Calculated properties

compound  space group  method  V/N [Å³/atom]
Al3CuNi2  Imma, no. 74  HISS  14.0